First-principles data

Compound, Symmetry, Functional, Result
LaRh2B2C, I4/mmm, r²SCAN, volume per atom 13.0 Å³ per atom
ordered In0.75Ga0.25As0.75Sb0.25, #123, r²SCAN+rVV10, density of states within about 0.2 eV of the Fermi energy 0.499 states/eV per atom